Calculated properties

According to r2SCAN+rVV10 with HSE06 band edges, a Nd vacancy (VNd) in Na3NdSc2Te6 [C2/m] (under the most favorable growth conditions for the defect) (remark: further charges may be stable) has a defect formation energy with EF halfway between the VBM and CBM of 1.17 eV.
According to r2SCAN with HSE06 band edges, an Al substitutional on Zr (AlZr) in ordered Hf0.25Zr0.75O2 [P1] (1a site (0.53, 1.0, 0.5), most favorable growth conditions for the defect) has a defect formation energy with EF halfway between the VBM and CBM of 1.03 eV.